We ran DFT (r2SCAN) on the (101̄1) face of Ca₃GeMg₆Si₃Sn in P6₃ (remark: may be polar) and found that its surface energy is 1.0 J/m².
When the (110) face of Co₂Pt in I4/mmm (9.3 Å film) is calculated with MEAM (force field), the surface energy is 2.3 J/m².
When the (011) face of As₂Cu₃O₈ in P1̄ (Cu-terminated, with O beneath) is calculated with DFT (r2SCAN), the surface energy is 0.7 J/m².
When the (102) surface of LuCuAsO in P4/nmm is calculated with DFT (r2SCAN), the surface energy is 0.8 J/m².